When Mg1 O6 Zn5 in C2, No. 5 is calculated with PBE, the unit cell volume is 299.2 Å³, the number of formula units Z is 2 and the volume per atom is 12.47 Å³. When Ag1 S4 Sr1 Ta1 in P21/m, No. 11 is calculated with r²SCAN+D3(BJ)-ATM+SOC, the unit cell volume (14 atoms) is 341.0 Å³. When Ge1 Ni1 Ti1 in Pnma, No. 62 is calculated with MS2, the unit cell volume is 162.5 Å³ and the number of atoms in the cell is 12. When C1 Ga1 Mg3 in Pm-3m, No. 221 is calculated with RPBE, the unit cell volume (5 atoms) is 88.54 Å³. We ran SevenNet-0 (machine-learned potential) on Al2 Ru5 in R-3m, No. 166 and found that its unit cell volume (hexagonal axes) is 290.5 Å³, its number of atoms in the cell is 21 and its volume per atom is 13.83 Å³. When Bi2 O12 Sm2 Ti3 in I4/mmm, No. 139 is calculated with r2SCAN, the unit cell volume is 470.1 Å³ and the number of atoms in the cell is 38. When Cu2 Na1 Ni2 Te3 in P-6m2, No. 187 is calculated with r2SCAN, the unit cell volume is 166.7 Å³ and the number of formula units Z is 1. When Fe2 O9 Te3 in Pnma, No. 62 is calculated with r²SCAN+U, the unit cell volume is 805.3 Å³, the number of formula units Z is 4 and the volume per atom is 14.38 Å³. We ran r2SCAN on MnNi14Pt in Amm2 and found that its unit cell volume (Z = 2) is 355.2 Å³. We ran vdW-DF on tetragonal PbTiO3 in P4mm, No. 99 and found that its unit cell volume is 72.65 Å³ and its number of formula units Z is 1. When Co in Fm-3m is calculated with PBEsol, the unit cell volume is 41.61 Å³ and the number of atoms in the cell is 4. We ran r²SCAN+U on Bi2 Ni1 O8 Rh1 in P2/m, No. 10 and found that its unit cell volume is 144.6 Å³ and its number of formula units Z is 1. When Cd1 N3 O6 Tl1 in R3, No. 146 is calculated with HSE06, the unit cell volume (hexagonal axes) is 479.3 Å³, the number of formula units Z is 3 and the volume per atom is 14.53 Å³. We ran rigid-ion Morse (force field) on Ba1 O9 Sr2 Ti3 in Cmmm, No. 65 and found that its unit cell volume (Z = 2) is 369.7 Å³ and its volume per atom is 12.32 Å³. We ran r2SCAN on F6 Ni1 Sn1 in R-3, No. 148 and found that its unit cell volume (hexagonal axes) is 308.9 Å³ and its number of atoms in the cell is 24. When Cu2 In1 Sn1 in Pmc21, No. 26 is calculated with HSE06, the unit cell volume (8 atoms) is 145.3 Å³ and the volume per atom is 18.16 Å³.